Calculated properties

crystal & symmetry & theory & remark & result \\
\hline
La3Ti2Ge4N11 & P42bc & r2SCAN meta-GGA & - & cell volume (80 atoms) 1168 Å³; volume per atom 14.60 Å³ \\
NiAg$_4$ & I4/mmm & EAM (force field) & - & cell volume (10 atoms) 161.3 Å³ \\
cubic perovskite YAlO$_3$ & - & DFT (PBEsol) & - & cell volume (5 atoms) 49.70 Å³; volume per atom 9.939 Å³ \\
VAlO$_3$ & R$\bar{3}$ & HSE06 hybrid DFT & - & cell volume (hexagonal axes, Z = 6) 278.6 Å³ \\
beta-CdIn$_2$Se$_4$ & I$\bar{4}$ & DFT (PBEsol) & - & cell volume (14 atoms) 394.9 Å³; volume per atom 28.20 Å³ \\
EuTe & Fm$\bar{3}$m & MACE-MPA-0 (machine-learned potential) & - & cell volume 277.9 Å³; number of atoms in the cell 8; volume per atom 34.74 Å³ \\
MnCoO4 & Imma & DFT (PBEsol) & - & cell volume 247.6 Å³; number of formula units Z 4; volume per atom 10.32 Å³ \\
Zr2Si & I4/mcm & DFT (PBEsol) & - & cell volume (Z = 4) 226.2 Å³; volume per atom 18.85 Å³ \\
CsCl-type CsBr & Pm-3m & r2SCAN meta-GGA & - & cell volume 80.92 Å³; number of atoms in the cell 2 \\
wurtzite HgSe & P63mc & Stillinger-Weber (force field) & - & cell volume 112.6 Å³; number of formula units Z 2 \\
LiGe2P3 & Imm2 & PET-OMAD-S (machine-learned potential) & - & cell volume 241.3 Å³; number of formula units Z 2 \\
Ba$_6$Mo$_3$WO$_{18}$ & R3 & r2SCAN meta-GGA & - & cell volume (hexagonal axes) 1242 Å³; number of formula units Z 3 \\
Be$_2$AlO$_2$N & R3m & r2SCAN meta-GGA & - & cell volume (hexagonal axes, Z = 6) 266.8 Å³ \\
antiperovskite Ba$_3$SnO & - & DFT-LDA & - & cell volume (Z = 1) 152.5 Å³; volume per atom 30.49 Å³ \\
CsCuO$_2$ & Cmcm & DFT (PBEsol) & - & cell volume 342.9 Å³; number of formula units Z 4 \\
K & Im-3m & DFT-LDA & - & cell volume (2 atoms) 128.1 Å³ \\
TiTa$_2$Mo & P4/mmm & rMS-RPBEl & - & cell volume 68.20 Å³; number of atoms in the cell 4; volume per atom 17.05 Å³ \\
InAl$_2$GaP$_2$Sb$_2$ & Pm & PET-OMAD-S (machine-learned potential) & - & cell volume 204.4 Å³; number of atoms in the cell 8; volume per atom 25.55 Å³ \\
Mo$_3$WOs$_2$Te$_8$ & P1 & PET-OMAD-S (machine-learned potential) & - & cell volume (14 atoms) 345.1 Å³ \\
Zr$_4$VWN$_6$ & C2/m & r²SCAN+rVV10 & not the ground state & cell volume (Z = 2) 270.4 Å³; volume per atom 11.27 Å³ \\
LiHgB3O6 & P-1 & HSE06 hybrid DFT & - & cell volume (22 atoms) 301.0 Å³ \\
SrAu2GeS2Se2 & C2 & DFT (PBEsol) & - & cell volume (Z = 2) 396.9 Å³; volume per atom 24.81 Å³ \\
FeNiB2 & Pmc21 & DFT (PBEsol) & - & cell volume 61.41 Å³; number of atoms in the cell 8 \\
double perovskite Cs$_2$NaLaCl$_6$ & - & WC & - & cell volume 1311 Å³; number of formula units Z 4 \\